DFT results

Crystal; Symmetry; Method; Density [g/cm³]; Energy above competing phases [meV/atom]; Cohesive energy [eV/atom]
Eu2IF3; P4/nmm, no. 129; r2SCAN+rVV10; 6.45; 7; 5.08
Mg3TeS2; P61, no. 169; DFT-r2SCAN; 2.83; 49; 3.64